Computed values

According to r2SCAN, SmNiAs [P-6m2] has a plasma frequency of 3.53 eV, a r.m.s. Fermi speed of 3.98 ×10⁵ m/s, a ρ0λ product of 17.9 ×10⁻¹⁶ Ω m², a min. plasma freq. of 3.31 eV, a plasma frequency along the direction where it is highest of 3.63 eV and a ρλ product along the best axis of 15.6 ×10⁻¹⁶ Ω m².